Simulation summary

Cu3TiF8 (space group C222) was studied in r2SCAN+U, where its computed band gap Eg of the nonmetallic spin channel equals 1.44 eV.

Within r2SCAN+U, Sr2CuOsO6 (space group I4/m) is found to have a computed band gap Eg of the nonmetallic spin channel of 1.91 eV.

Within r2SCAN+U, EuCrAmZrO6 (space group F-43m, cubic) is found to have a computed band gap Eg of the nonmetallic spin channel of 4.17 eV.

Within r2SCAN, Am3O3S (space group R-3) is found to have a computed band gap Eg of the nonmetallic spin channel of 2.95 eV.

Mg2MnTi3S8 (space group R-3m) was studied in r2SCAN, where its computed band gap Eg of the nonmetallic spin channel equals 1.54 eV.

PbCoTc2O8 (space group C2/m, monoclinic) was studied in r2SCAN+U, where its computed band gap Eg of the nonmetallic spin channel equals 2.69 eV.

Eu3US6 (space group R-3, rhombohedral) was studied in r2SCAN+rVV10, where its computed band gap Eg of the nonmetallic spin channel equals 2.62 eV.

CmB4O8 (space group C2/c) was studied in r2SCAN, where its computed band gap Eg of the nonmetallic spin channel equals 3.99 eV.

Ca2NiNbO6 (space group P21/m, monoclinic) was studied in r2SCAN+U, where its computed band gap Eg of the nonmetallic spin channel equals 2.72 eV.